First-principles data

At the r2SCAN+rVV10 level, Tl2BaCaI6 (space group R3) shows a volume per atom of 46.5 Å³/atom.
According to r2SCAN with HSE06 band edges, a vacancy on the Ge sublattice in GeMg2N4Sn (space group Pmn2_1) (host decomposition products as atomic reservoirs) has a formation energy E_f of the defect with charge +4 for a Fermi level at the top of the valence band of 2.07 eV, a formation energy E_f of the defect with charge +3 for a Fermi level at the top of the valence band of 2.14 eV, a formation energy E_f of the defect with charge +2 for a Fermi level at the top of the valence band of 2.51 eV, a formation energy E_f of the defect with charge +1 for a Fermi level at the top of the valence band of 3.93 eV, a formation energy E_f of the defect with charge 0 for a Fermi level at the top of the valence band of 5.67 eV and a formation energy E_f of the defect with charge -1 for a Fermi level at the top of the valence band of 8.47 eV.
At the PBEsol level, intermetallic WNi2 (space group Cmcm) shows a volume per atom of 12.0 Å³/atom.
According to r2SCAN+rVV10, C24H16Cu2FeI4N8 (space group P-1) has a nearest-neighbour C–H distance of 1.08 Å, a nearest-neighbour C–N distance of 1.17 Å, a first-neighbor distance r(C–C) of 1.38 Å, a nearest-neighbour Cu–C distance of 1.88 Å, a nearest-neighbour Fe–N distance of 1.91 Å and a nearest-neighbour C–I distance of 2.10 Å.